Computed values

At the r2SCAN+U level, NaMnZr2F11 in C2/m shows a bulk modulus K of 67 GPa. According to r2SCAN+rVV10, Cs2Ba2US6 in C2/m (at 600 K) has an a-axis phonon thermal conductivity κ_ph of 0.73 W/mK, a lattice thermal conductivity along [010] of 0.71 W/mK and a lattice thermal conductivity along the c axis of 0.54 W/mK. At the DFT-PBEsol level, Fe5Pt4Ni in P4/mmm (+0.75% uniaxial strain along [001]) shows a net spin moment of 1.6 μ_B/atom. At the DFT (r2SCAN) level, LiZrPdGa in F-43m shows a volume per atom of 16 A^3/atom.